{"compound": "trigonal ordered Hf0.5Ti0.5SeTe", "space_group": "P3m1", "system": "external pressure of 1.5 GPa", "method": "r2SCAN", "mean density of states in a window of roughly ±0.2 eV centred on E_F [states/eV per atom]": 0.264}
{"compound": "TlCoTiS3", "space_group": "P21/m", "method": "r2SCAN", "zz component of the Tl electric-field-gradient tensor in its principal axis system [×10²¹ V/m²]": 10.6, "electric field gradient asymmetry η at the thallium nucleus": 0.89, "zz component of the Co electric-field-gradient tensor in its principal axis system [×10²¹ V/m²]": 1.89, "electric field gradient asymmetry η at the cobalt nucleus": 0.81, "modulus of the cobalt nuclear quadrupole coupling e²Qq/h [MHz]": 19.2, "highest zero-field quadrupole resonance frequency of the Co nuclei [MHz]": 3.83}
{"compound": "orthorhombic CaMgGeO4", "space_group": "Pnma", "method": "HSE06", "calculated band gap [eV]": 5.56}
{"compound": "monoclinic Co3Cr3Te2O16", "space_group": "Cm", "method": "r²SCAN+U", "elastic tensor component C11 [GPa]": 251, "elastic tensor component C12 [GPa]": 71.4, "elastic tensor component C13 [GPa]": 78.6, "elastic tensor component C22 [GPa]": 253, "elastic tensor component C23 [GPa]": 76.9, "elastic tensor component C33 [GPa]": 236}